DFT results

r²SCAN run on monoclinic BaOs2O8 in C2/m finished: Neel temperature = 27 K, mean-field transition temperature T_MF = 47 K, Θ_CW = -51 K, bandwidth of the spin-wave dispersion = 33 meV, maximum magnon velocity = 15 km/s, lowest magnon velocity = 4.0 km/s
WC run on trigonal Ca3Pd9B2Sn in P-3m1, Cd(Ca) (12-fold site), 1 in 6 finished: electronic density of states near the Fermi level (within about 0.4 eV) = 0.343 states/eV per atom
GW (G₀W₀@r2SCAN) run on sodalite-type Ca4Al6O13, start: r²SCAN finished: calculated bandgap energy = 6.75 eV
r2SCAN + SOC run on Fe14CoGa in Cmmm finished: MAE density = 0.39 MJ/m³, E_MCA = 0.030 meV per magnetic atom, anisotropy field B_a = 0.41 T, magnetic hardness parameter κ = 0.29, BH_max limit = 640 kJ/m³, μ₀M_spin = 2.38 T
r2SCAN + SOC run on orthorhombic Ga2SeS2 in Imm2 (remark: The undoped crystal's own electrons and holes change the coefficient by 10 μV/K or more up to 10¹⁸ per cm³ at 900 K, and the second set's often at heavier doping and lower temperature too. Those values hang on the gap, and on giving electrons and holes the same relaxation time. r2SCAN usually makes a gap too narrow. HSE06 gives these bands a gap of 1.66 eV) finished: undoped thermopower S at 600 K with relaxation time inversely proportional to the DOS = -925 μV/K, undoped thermopower S at 900 K with relaxation time inversely proportional to the DOS = -612 μV/K
r²SCAN run on orthorhombic SrAuSn3 in Cmmm finished: mean Bader basin volume V_Bader of Sr = 20.9 Å3, mean Bader basin volume V_Bader of Au = 28.7 Å3, mean Bader basin volume V_Bader of Sn = 30.4 Å3
r2SCAN+rVV10 run on monoclinic TaOBr3 in C2/m, at 600 K finished: phonon frequency at 50% of cumulative κ_lat (grain size 100 nm) = 116 cm-1, phonon frequency at 90% of cumulative κ_lat (grain size 100 nm) = 716 cm-1
r2SCAN+U run on Tl2ZnCoF6 in Fm-3m finished: per-atom electron population of the occupied Tl(6s) states = 1.9, DOS-weighted average of E − E_VBM over occupied Tl 6s states = -2.06 eV, per-atom electron population of the occupied Tl(6p) states = 0.5, DOS-weighted average of E − E_VBM over occupied Tl 6p states = -3.73 eV, per-atom electron population of the occupied Zn(3d) states = 10, DOS-weighted average of E − E_VBM over occupied Zn 3d states = -4.18 eV
r2SCAN+rVV10 run on rhombohedral BiAuTe2 in R-3m finished: calculated min. direct gap (incl. SOC) = 0.46 eV
r2SCAN+rVV10 run on Ru (0001) bonded to TaN (10−10) (tungsten carbide type) finished: W_sep = 2.80 J/m^2, adhesion work (no more than twice the surface energy of the metal) = 2.80 J/m^2, contact angle θ = 98 °, interfacial spacing d = 1.97 Å
HSE06 run on monoclinic UTiF7 in P21 finished: calculated E_g (direct) = 2.37 eV
Boltzmann equation in r2SCAN run on rhombohedral perovskite LaAlO3 finished: fractional contribution of intermode tunnelling to κ_ph at T = 300 K from the phonon Boltzmann equation in r2SCAN = 7.60 %, r2SCAN Boltzmann-transport lattice thermal conductivity anisotropy (highest/lowest direction) at 300 K = 1.25, lattice contribution to the thermal conductivity along the least conducting axis at 300 K, calculated by solving the BTE with the r²SCAN functional = 9.20 W/(m·K), mean relative phonon linewidth at 300 K (r2SCAN) = 2.1 %, isotropic average of the lattice thermal conductivity at 300 K at the r2SCAN level = 9.96 W/(m·K); vs observed: thermal conductivity 0.32 W/(cm K) (single crystal, substrate at superconducting YBCO bolometer operating temperature)